Simulation summary

When Mg2GeBi (space group R3m) is calculated with r2SCAN+rVV10, the energy above hull is 95 meV/atom, the cohesive energy is 2.73 eV/atom, the states at Fermi level is 0.26 per eV per atom, the unenhanced Sommerfeld coefficient is 2.40 mJ/(mol K²), the density is 5.65 g/cm³ and the formation energy with spin-orbit coupling is -0.163 eV/atom.

We ran r2SCAN+rVV10 on Y3Sb2S (space group P-3m1) and found that its energy above hull is 39 meV/atom, its cohesive energy is 5.28 eV/atom, its states at Fermi level is 0.27 per eV per atom, its unenhanced Sommerfeld coefficient is 3.78 mJ/(mol K²), its density is 5.66 g/cm³ and its formation energy with spin-orbit coupling is -1.668 eV/atom.

When Ni2VO3(PO4) (space group Cm) is calculated with r2SCAN+U, the isochoric heat capacity (50 K) is 25 J/(mol K), the isochoric heat capacity (100 K) is 78 J/(mol K), the isochoric heat capacity (200 K) is 150 J/(mol K), the isochoric heat capacity (298 K) is 190 J/(mol K), the isochoric heat capacity (600 K) is 243 J/(mol K) and the isochoric heat capacity (1000 K) is 262 J/(mol K).

We ran PBEsol+DMFT on CoCu5 (space group P4/mmm) and found that its electronic heat capacity coefficient γ is 35.802 mJ/(mol K²).